DFT results

formula	symmetry	functional	result
Ba2Sr2Hg	I4/mmm, tetragonal	GGA-PBEsol	conventional cell volume 463.7 Å³; number of atoms in the cell 10
CaPt2As	I-42d, tetragonal	HSE	unit cell volume 404.6 Å³; number of formula units Z 4
molybdenum trioxide (MoO3)	P6322, hexagonal	GGA-PBEsol	cell volume 94.30 Å³; number of atoms in the cell 8
TaMoB2	R-3m	GGA-PBE	volume of the conventional unit cell (hexagonal axes) 139.1 Å³; number of formula units Z 3; volume per atom 11.59 Å³
CrTa3O6	P6322, hexagonal	GGA-PBE	cell volume V (20 atoms) 231.4 Å³
Tl2SrSb4Si4O20	P-31m, trigonal	r²SCAN+rVV10	volume of the conventional unit cell 473.7 Å³; number of formula units Z 1
PtCuS2	P4/mmm, tetragonal	GGA-PBEsol	unit cell volume (Z = 1) 59.47 Å³
Sc2InGaO6	R3, rhombohedral	SevenNet-l3i5 (machine-learned potential)	cell volume (hexagonal axes) 352.9 Å³; number of formula units Z 3
Hf2ZrC3	Fmmm	GGA-PBE	cell volume (Z = 4) 305.2 Å³
In4SnSb2Se	I-42m, tetragonal	r²SCAN+rVV10	cell volume V (Z = 2) 538.1 Å³
CuCNTe	R3m, rhombohedral	r²SCAN	cell volume V (hexagonal axes, Z = 3) 279.2 Å³
rocksalt zirconium nitride	-	LDA	volume of the conventional unit cell (8 atoms) 93.00 Å³; volume per atom 11.62 Å³
Ir2Pd2GeSi	P3m1, trigonal	GGA-PBE	volume of the conventional unit cell 91.15 Å³; number of formula units Z 1; volume per atom 15.19 Å³
Pd5Au7	P2/m	r²SCAN	cell volume 196.7 Å³; number of formula units Z 1
PtNi3GeSi3	Pm	PET-OMAD-S (machine-learned potential)	cell volume (Z = 1) 103.6 Å³; volume per atom 12.95 Å³
Tl3I2Br	Cmmm, orthorhombic	r²SCAN+rVV10	conventional cell volume (12 atoms) 460.9 Å³
TaFe2As3	Pmc21, orthorhombic	r²SCAN+rVV10	cell volume V 1090 Å³; number of atoms in the cell 72
Fe9Zn	Cmmm, orthorhombic	r²SCAN	cell volume (Z = 2) 238.6 Å³
CaTaO3	Pm-3m, cubic	GGA-PBEsol	unit cell volume 63.36 Å³; number of formula units Z 1
Sc2O	I41/amd, tetragonal	MACE-MPA-0 (machine-learned potential)	cell volume (Z = 4) 189.8 Å³; volume per atom 15.82 Å³
C40 vanadium disilicide	P6222, hexagonal	SCAN	unit cell volume (9 atoms) 112.3 Å³
TaNb2Mo5C8	Pm, monoclinic	PET-OMAD-S (machine-learned potential)	volume of the conventional unit cell (Z = 1) 169.2 Å³
GaIn3P3As	Pm, monoclinic	GGA-PBEsol	volume of the conventional unit cell 197.6 Å³; number of atoms in the cell 8; volume per atom 24.70 Å³
K5NaSe3	P-62m, hexagonal	PET-MAD-S 1.6 (machine-learned potential)	cell volume 319.4 Å³; number of atoms in the cell 9; volume per atom 35.49 Å³
VWAgPt	Pmmm, orthorhombic	revTPSS	unit cell volume (4 atoms) 59.13 Å³
BaPtSn	P213	GGA-PBEsol	conventional cell volume 354.7 Å³; number of formula units Z 4; volume per atom 29.56 Å³
Sc5Ga3	P4/mmm, tetragonal	GGA-PBEsol	cell volume (Z = 1) 156.8 Å³
TaTi2Mo9	Immm, orthorhombic	r²SCAN	volume of the unit cell 378.7 Å³; number of atoms in the cell 24
Ba4CuPdSi6	Fmm2, orthorhombic	SevenNet-0 (machine-learned potential)	cell volume V 1242 Å³; number of atoms in the cell 48
NaNi3O5	Pnma, orthorhombic	r²SCAN	cell volume 355.0 Å³; number of formula units Z 4
TaRuAu	I4mm, tetragonal	r²SCAN	conventional cell volume 97.96 Å³; number of atoms in the cell 6
Ba4Nb2O9	P63/m, hexagonal	GGA-PBEsol	unit-cell volume 524.1 Å³; number of formula units Z 2